{"formula": "trigonal K2GeF6", "xc": "r²SCAN", "cell volume [Å³]": 125.7, "number of formula units Z": 1}
{"formula": "CoH", "sg": "Fm-3m", "xc": "PBE", "cell volume (Z = 4) [Å³]": 50.65}
{"formula": "CoRhNi10", "sg": "I4/mmm", "xc": "r²SCAN", "cell volume [Å³]": 261.3, "number of atoms in the cell": 24, "volume per atom [Å³]": 10.89}
{"formula": "Li2MgF4", "sg": "R3m", "xc": "r²SCAN", "cell volume (hexagonal axes) [Å³]": 418.3, "number of formula units Z": 6}
{"formula": "HgCd6Te7", "sg": "I-4m2", "xc": "Stillinger-Weber (force field)", "cell volume [Å³]": 950.3, "number of formula units Z": 2}
{"formula": "UPb", "sg": "Pm-3m", "xc": "HSE06", "cell volume [Å³]": 55.53, "number of formula units Z": 1}
{"formula": "delta-MoN", "sg": "P6_3mc", "xc": "optB86b-vdW", "cell volume [Å³]": 160.4, "number of formula units Z": 8}
{"formula": "NiMnSb", "sg": "I-4m2", "xc": "PBEsol", "remark": "not the ground state", "cell volume (Z = 2) [Å³]": 99.17}
{"formula": "L12 PdCu3", "sg": "Pm-3m", "xc": "r²SCAN", "cell volume [Å³]": 49.51, "number of atoms in the cell": 4}
{"formula": "RbCuF4", "sg": "I4/mcm", "xc": "r²SCAN", "cell volume [Å³]": 410.6, "number of formula units Z": 4}
{"formula": "CaZn3Ge2", "sg": "C2/m", "xc": "r²SCAN", "cell volume [Å³]": 447.4, "number of atoms in the cell": 24, "volume per atom [Å³]": 18.64}
{"formula": "In2AsBi", "sg": "I-42d", "xc": "r²SCAN", "cell volume [Å³]": 530.2, "number of atoms in the cell": 16, "volume per atom [Å³]": 33.14}
{"formula": "GeSi3", "sg": "Pm", "xc": "MACE-MPA-0 (machine-learned potential)", "cell volume [Å³]": 252.8, "number of formula units Z": 3}
{"formula": "LiMnO2", "sg": "P2/c", "xc": "CHGNet 0.3.0 (machine-learned potential)", "cell volume [Å³]": 77.67, "number of formula units Z": 2}
{"formula": "PbTiO3", "sg": "P21/m", "xc": "r²SCAN", "cell volume [Å³]": 153.2, "number of atoms in the cell": 10, "volume per atom [Å³]": 15.32}
{"formula": "Ga2AlN2As", "sg": "Imm2", "xc": "SevenNet-0 (machine-learned potential)", "cell volume [Å³]": 177.7, "number of formula units Z": 2, "volume per atom [Å³]": 14.80}